Calculated properties

According to DFT-r2SCAN, BaSc2P2 in P-3m1 (remark: The state that began with all its spins parallel has moments of quite other sizes, and lies 11 meV per spin above this order in r2SCAN+rVV10, which is far more than in the model. So its spins don't follow the model, and none of these values can be relied on) has a TCW of 148 K.
At the DFT-r2SCAN level, DyMn6Ge6 in P6/mmm shows a Fermi-level DOS projected onto Dy 5d orbitals (per eV per Dy atom) of 0.24, a Fermi-level DOS projected onto Mn 3d orbitals (per eV per Mn atom) of 0.38, a Fermi-level DOS projected onto Ge 4s orbitals (per eV per Ge atom) of 0.007 and a Fermi-level DOS projected onto Ge 4p orbitals (per eV per Ge atom) of 0.098.
According to r²SCAN+rVV10, SrCa4Te5 in I4/mmm (at 600 K) has an a-axis lattice thermal conductivity of a single 100 nm grain of 2.8 W m-1 K-1, an intragranular κ_lat along the b axis (grain size 100 nm) of 2.8 W m-1 K-1 and a κL along c in a single 100 nm grain of 1.6 W m-1 K-1.
According to r²SCAN+rVV10, Ag₂Te₃ (silver telluride) in R-3m has a mean Bader charge on silver atoms of 0.13 e and a mean Bader charge on tellurium atoms of -0.09 e.